Computed values

Q: What does r2SCAN give for CoSc$_2$Zr [No. 62]?
A: The magnetic moment is 0.0 μB per atom.

Task: estimate the PBEsol result for Cr$_2$GaInO$_8$ [No. 44] (using the Mo$_2$InGaO$_8$ cell parameters).
Answer: magnetic moment 0.2 μB per atom

Q: What does r2SCAN+rVV10 give for CrI$_6$Na$_3$ [No. 163]?
A: The magnetic moment is 0.3 μB per atom.

Task: estimate the r2SCAN result for CLa$_6$Sn$_2$ [No. 225].
Answer: magnetic moment 0.0 μB per atom

Task: estimate the LDA result for MnSe$_4$SnTl$_2$ [No. 121] (using the Tl$_2$MnSnTe$_4$ cell parameters).
Answer: magnetic moment 0.0 μB per atom

Task: estimate the r2SCAN result for Co$_2$GaZr$_6$ [No. 71].
Answer: magnetic moment 0.0 μB per atom

Q: What does HSE06 give for B$_2$Fe$_3$Pt [No. 42]?
A: The magnetic moment is 1.4 μB per atom.

Q: What does r2SCAN+U give for PbCuF4 [I4/mcm]?
A: The magnetic moment is 0.0 μB per atom.

Task: estimate the vdW-DF-cx result for Nb$_3$S$_8$Ti [No. 10].
Answer: magnetic moment 0.0 μB per atom

Q: What does r2SCAN give for NNi$_6$Y$_3$ [No. 12] (remark: the magnetic order is undecided)?
A: The magnetic moment is 0.2 μB per atom.

Task: estimate the r2SCAN result for 1T-vanadium(II) chloride (remark: in its own antiferromagnetic order).
Answer: magnetic moment 0.0 μB per atom

Q: What does r2SCAN+rVV10 give for BeGeN$_2$ [No. 33]?
A: The magnetic moment is 0.0 μB per atom.

Q: What does r2SCAN+rVV10 give for cubic diamond (carbon)?
A: The magnetic moment is 0.0 μB per atom.

Task: estimate the r2SCAN result for Fe4Pd15Sn [P4/mmm].
Answer: magnetic moment 0.0 μB per atom

Task: estimate the r2SCAN+rVV10 result for Br$_6$Li$_2$Np [No. 163].
Answer: magnetic moment 0.0 μB per atom

Q: What does LDA+U give for Cl$_6$CoCs$_2$ [No. 225]?
A: The magnetic moment is 0.1 μB per atom.

Q: What does r2SCAN give for CrFeIrPt [No. 25] (2/2 SL) (remark: not the ground state)?
A: The magnetic moment is 1.7 μB per atom.

Q: What does r2SCAN give for NiSe$_2$Te [No. 166]?
A: The magnetic moment is 0.0 μB per atom.

Task: estimate the r2SCAN result for Cu$_2$In$_2$Li$_3$S$_{10}$Tl$_3$ [No. 5].
Answer: magnetic moment 0.0 μB per atom

Q: What does r2SCAN give for AuCo$_2$La$_6$ [No. 71]?
A: The magnetic moment is 0.0 μB per atom.

Task: estimate the r2SCAN result for AgLiNpO$_5$ [No. 15].
Answer: magnetic moment 0.0 μB per atom

Q: What does r2SCAN give for KO$_4$Pd$_3$ [No. 223]?
A: The magnetic moment is 0.0 μB per atom.

Task: estimate the r2SCAN+rVV10 result for MnSb$_3$C$_8$N$_8$H$_{20}$F$_{24}$ [No. 1].
Answer: magnetic moment 0.0 μB per atom

Task: estimate the r2SCAN+U result for NiThO3 [Pnma].
Answer: magnetic moment 0.0 μB per atom